First-principles data

Calculations on m-gallium telluride with PBEsol yield a formation enthalpy of -0.32 eV/atom. Experimentally, it has a formation enthalpy of -78.8 kJ/mol (298 K, calorimetry). With PET-MAD-S 1.6 (machine-learned potential), we obtain for hexagonal Ti₄C₂AsSe (#187) a formation enthalpy of -1.17 eV/atom.